When tetragonal CsHgF (P4/nmm, No. 129) is calculated with PET-MAD-S 1.6 (machine-learned potential) (remark: without LO-TO splitting), the highest Γ-point phonon frequency is 162 cm⁻¹.
We ran DFT-PBEsol on a neutral interstitial N atom in tetragonal ScTiP (P4/nmm, No. 129) (periodic cell with 48 atoms) and found that its DOS within ~0.4 eV of EF is 0.759 states/eV per atom.
When a Li-for-Cd substitution in tetragonal CdZnSi2P4 (I-4, No. 82) is calculated with r²SCAN with HSE06 band edges, the E(0/−1) - E_VBM is 0.04 eV and the E_CBM - E(0/−1) is 2.09 eV.
We ran r²SCAN+rVV10 on monoclinic C16H14MnN8 (P21/c, No. 14) and found that its volume per atom is 10.6 Å3/atom.
We ran DFT (r2SCAN) on orthorhombic La3Mn2N5 (Immm, No. 71) and found that its 2p orbital population per N atom (occupied states) is 4.1 and its band center ε_2p − EF of occupied N states is -2.29 eV.
When orthorhombic V2CrRu3 (Cmmm, No. 65) is calculated with DFT (r2SCAN), the E_form is -0.20 eV/atom.
We ran DFT (LDA) on cubic Ti5Cu (Fd-3m, No. 227) and found that its E_form is 0.09 eV/atom.
When a N-for-C substitution (5-fold site) in CaC2-III (1-in-16 replacement) is calculated with hybrid DFT (HSE06), the theoretical largest energy gap near the Fermi level is 3.152 eV and the theoretical occupied-unoccupied gap is 0.000 eV.
We ran r²SCAN+U on FeScIrO6 (P-31c) and found that its average partial charge on iron by Bader partitioning is 1.99 e, its average partial charge on scandium by Bader partitioning is 2.09 e, its average partial charge on iridium by Bader partitioning is 2.23 e and its average partial charge on oxygen by Bader partitioning is -1.05 e.
We ran r²SCAN with HSE06 band edges on Te on the S site in monoclinic Cu2Ga2TeS3 (C2, No. 5) (4c site (0.25, 0.28, 0.75), most favorable growth conditions for this defect) and found that its defect formation energy at the valence band maximum (q = 0) is 0.17 eV, its defect formation energy at the valence band maximum (q = -1) is 2.50 eV and its defect formation energy at the valence band maximum (q = -2) is 4.54 eV.
We ran DFT (r2SCAN) on orthorhombic CdHg3STe3 (Amm2, No. 38) (ε_biax = +1% in the (001) plane) and found that its volume per atom is 33.1 Å3/atom.
When orthorhombic Sr2PuS4 (Pbam, No. 55) is calculated with hybrid DFT (HSE06), the theoretical minimum direct energy gap is 1.74 eV.